WC run on Sr2H3Br (P-3m1) finished: cell volume = 103.6 Å³, number of atoms in the cell = 6
PET-OMAD-S (machine-learned potential) run on ZnPb3S4 (zinc lead sulfide) (P-1) finished: cell volume (Z = 1) = 185.8 Å³
r²SCAN+rVV10 run on InIr2NbS6 (indium iridium niobium sulfide) (R3) finished: cell volume (hexagonal axes, 30 atoms) = 668.7 Å³
DFT-PBEsol run on SnSi3Ge4 (R3m) finished: cell volume (hexagonal axes) = 550.8 Å³, number of formula units Z = 3, volume per atom = 22.95 Å³
PET-OMat-S (machine-learned potential) run on Heusler FeCo2In finished: cell volume = 213.0 Å³, number of formula units Z = 4, volume per atom = 13.32 Å³
DFT-r2SCAN run on C15 YNi2 finished: cell volume = 361.2 Å³, number of formula units Z = 8
mBEEF run on Ba3OS2 (P-3m1) finished: cell volume = 174.1 Å³, number of formula units Z = 1
DFT-r2SCAN run on Na4GaBr5 (sodium gallium bromide) (I4/m) finished: cell volume (Z = 2) = 547.6 Å³
DFT-r2SCAN run on YMn2Si2 (yttrium manganese silicide) (Fmmm) finished: cell volume = 316.2 Å³, number of atoms in the cell = 20
DFT-r2SCAN run on Ti6NbIr5 intermetallic (Cmmm) finished: cell volume (24 atoms) = 362.2 Å³, volume per atom = 15.09 Å³
r²SCAN+rVV10 run on MgSe2 (P63/mmc) finished: cell volume (6 atoms) = 146.9 Å³
DFT-r2SCAN run on Li4OBr2 (I4/mmm) finished: cell volume (Z = 2) = 208.7 Å³
DFT-r2SCAN run on Pt5AlP (platinum aluminum phosphide) (P4/mmm) finished: cell volume = 104.6 Å³, number of atoms in the cell = 7, volume per atom = 14.95 Å³
SCAN+rVV10 run on BaSrCa4P2Sb2 (I4mm) finished: cell volume = 726.5 Å³, number of formula units Z = 2
DFT-HSE06 run on Lu3Zn3Ge2SbO14 (P321) finished: cell volume = 287.5 Å³, number of formula units Z = 1, volume per atom = 12.50 Å³
PET-OMat-S (machine-learned potential) run on ThPt2Ge2 (thorium platinum germanide) (I4/mmm) finished: cell volume (Z = 2) = 194.3 Å³
DFT-r2SCAN run on Y3Mg3PtAl2 intermetallic (P-62m) finished: cell volume = 206.4 Å³, number of formula units Z = 1, volume per atom = 22.93 Å³
DFT-r2SCAN run on SrAg2ZrF8 (strontium silver zirconium fluoride) (I422) finished: cell volume = 355.2 Å³, number of atoms in the cell = 24
DFT (LDA) run on MnNiZn2 (P4/mmm) finished: cell volume = 46.37 Å³, number of formula units Z = 1, volume per atom = 11.59 Å³
HISS run on Ti4Al (I4/m) finished: cell volume = 166.7 Å³, number of formula units Z = 2, volume per atom = 16.67 Å³
DFT (LDA) run on NpAs (Fm-3m) finished: cell volume = 181.8 Å³, number of formula units Z = 4
HISS run on Zr3GaC (zirconium gallium carbide) (Cmcm) finished: cell volume (20 atoms) = 352.6 Å³
DFT-r2SCAN run on rhombohedral potassium niobate finished: cell volume (hexagonal axes) = 195.2 Å³, number of formula units Z = 3, volume per atom = 13.01 Å³
DFT-PBEsol run on CSnPb2 (Pmn21) finished: cell volume = 218.3 Å³, number of atoms in the cell = 8, volume per atom = 27.29 Å³
PBE+D3(BJ) run on beta-silicon nitride finished: cell volume (14 atoms) = 147.6 Å³
r²SCAN+rVV10 run on PdCu2Bi (P1) finished: cell volume (Z = 19) = 1285 Å³
BEEF-vdW run on Zr3Cu2In intermetallic (P4/mmm) finished: cell volume = 115.7 Å³, number of formula units Z = 1
r²SCAN+rVV10 run on antimony trisulfide (R-3m) finished: cell volume (hexagonal axes, Z = 3) = 365.4 Å³, volume per atom = 24.36 Å³
PET-MAD-S 1.6 (machine-learned potential) run on In2GaAs2Sb (Imm2) finished: cell volume = 341.7 Å³, number of formula units Z = 2, volume per atom = 28.48 Å³
DFT-PBE run on hcp magnesium (P63/mmc) finished: cell volume (2 atoms) = 45.76 Å³
PET-OMAD-S (machine-learned potential) run on MgScGaO4 (R3m) finished: cell volume (hexagonal axes, 21 atoms) = 236.0 Å³, volume per atom = 11.24 Å³
SOGGA11 run on Co4CuIn3 intermetallic (P3m1) finished: cell volume (8 atoms) = 130.8 Å³